CsGaSe2-mC64 (C2/c) was studied in r2SCAN+rVV10, where its average Bader volume of Cs equals 37.3 Å^3, its average Bader volume of Ga equals 14.5 Å^3 and its average Bader volume of Se equals 37.1 Å^3.